TiVN2 [I41/amd, no. 141] was studied in DFT (r2SCAN), where its net spin moment equals 0.00 μ_B/atom.

NdRe2Si2B [P4/mmm, no. 123] was studied in DFT (r2SCAN), where its volume equals 15.8 Å³/atom.